{"compound": "MgFeCr4O8", "space_group": "Cm", "method": "r²SCAN+U", "rms atomic displacement of magnesium per Cartesian direction at 298 K [Å]": 0.069, "rms atomic displacement of iron per Cartesian direction at 298 K [Å]": 0.079, "rms atomic displacement of chromium per Cartesian direction at 298 K [Å]": 0.058, "rms atomic displacement of oxygen per Cartesian direction at 298 K [Å]": 0.068}
{"compound": "SrAg5", "space_group": "F-43m", "system": "at 0.5 GPa", "method": "LDA", "minimum optical phonon frequency ω_min at the Γ point (imaginary modes negative) [cm⁻¹]": 62.02}
{"compound": "Mg2GeS4", "space_group": "Pnma", "system": "Al substitutional on Ge", "method": "r²SCAN with HSE06 band edges", "(0/-1) defect level above the top of the valence band [eV]": 0.74, "(0/-1) defect level below the bottom of the conduction band [eV]": 2.76}
{"compound": "amorphous Al0.7Ga0.3O1.09N0.27 on InAs", "method": "dielectric-dependent PBE0", "remark": "a learned potential made the glass; this method failed its lab check", "calculated energy gap of the insulator [eV]": 4.930}
{"compound": "Ba3Sc2O7", "space_group": "I4/mmm", "method": "r²SCAN", "absorption cross section per particle volume (C_abs/V) for a small sphere immersed in water, 400 to 700 nm [μm²/μm³]": 4.0, "absorption cross section per particle volume (C_abs/V) for a small sphere immersed in water, 700 to 1350 nm [μm²/μm³]": 24}
{"compound": "FeOBr", "space_group": "P3m1", "method": "r²SCAN+U+rVV10, by a search for non-collinear orders", "net magnetic moment (non-collinear calculation) [μB per formula unit]": 0.00}
{"compound": "Ag2MgO2", "space_group": "R-3m", "method": "r²SCAN", "volume per atom [Å^3/atom]": 13}
{"compound": "Cu4Mo5O17", "space_group": "P-1", "system": "Ru substitutional on Mo", "method": "r²SCAN, against HSE06's band edges", "donor level below the CBM [eV]": 1.11, "energy of the defect's acceptor level (E_VBM = 0) [eV]": 0.89, "depth of the defect's deepest level from the nearer band edge [eV]": 0.78}